1. TiV2CN2 (space group I4mm): r²SCAN unit-cell volume 108.6 Å³, number of formula units Z 2, volume per atom 9.054 Å³
2. TiNb5 (space group C2/m): r²SCAN unit-cell volume (Z = 2) 214.3 Å³
3. KAg3CdC6N6 (space group P312): MACE-MPA-0 (machine-learned potential) (remark: doubtful: it relaxed to a cell whose proportions differ from the given one's by over 8%) unit-cell volume (17 atoms) 367.5 Å³, volume per atom 21.62 Å³
4. alpha-Cs2MoO4 (space group Pnma): HSE06 unit-cell volume 674.2 Å³, number of atoms in the cell 28, volume per atom 24.08 Å³
5. InAl3N3P (space group Cm): HSE06 unit-cell volume 242.1 Å³, number of formula units Z 2
6. KCuCoF7 (space group P21): r2SCAN+U unit-cell volume 263.2 Å³, number of formula units Z 2
7. Sc2ZnCdSn2 (space group Amm2): HSE06 unit-cell volume (12 atoms) 255.5 Å³
8. LiGa(NH2)4 (space group P21): r2SCAN+rVV10 unit-cell volume 236.9 Å³, number of atoms in the cell 28, volume per atom 8.460 Å³
9. Nb3Ru5B2 (space group P4/mbm): r²SCAN unit-cell volume (20 atoms) 265.4 Å³
10. Sb2AsS2 (space group C2/m): r2SCAN+D3(BJ) unit-cell volume (Z = 4) 488.6 Å³
11. KNd(SO4)2 (space group C2/m): r²SCAN unit-cell volume (48 atoms) 653.3 Å³, volume per atom 13.61 Å³
12. Ti6MoGe (space group R-3m): r²SCAN unit-cell volume (hexagonal axes, 24 atoms) 393.1 Å³, volume per atom 16.38 Å³